DFT results

* LiTlHfCl6 [P-31c]: r²SCAN+rVV10 distance to the convex hull 35 meV per atom, cohesive energy of the solid 4.03 eV/atom, density 3.99 g/cm³, SOC-corrected formation energy -1.951 eV/atom
* TlCrTiCl6 [C2/c]: r²SCAN+U+rVV10 distance to the convex hull 28 meV per atom, density 3.47 g/cm³, SOC-corrected formation energy -1.518 eV/atom
* KNiPuF6 [P312]: r²SCAN+U distance to the convex hull 155 meV per atom, density 4.75 g/cm³
* KTlCd2Cl6 [C2/c]: r²SCAN+rVV10 distance to the convex hull 82 meV per atom, cohesive energy of the solid 2.90 eV/atom, density 4.09 g/cm³, SOC-corrected formation energy -1.498 eV/atom
* K2RuBr4Cl2 [C2/m]: r²SCAN+rVV10 distance to the convex hull 0.0 meV per atom, cohesive energy of the solid 3.17 eV/atom, density 3.76 g/cm³
* Na2LiZnBr5 [Cmc2_1]: r²SCAN+rVV10 distance to the convex hull 37 meV per atom, cohesive energy of the solid 2.93 eV/atom, density 3.78 g/cm³
* BaTa6O16 [Amm2]: r2SCAN meta-GGA distance to the convex hull 7 meV per atom, cohesive energy of the solid 7.30 eV/atom, density 8.14 g/cm³, SOC-corrected formation energy -3.155 eV/atom
* Co2(SeO3)Cl2 [P2_1/m]: r²SCAN+U+rVV10 distance to the convex hull 31 meV per atom, density 4.13 g/cm³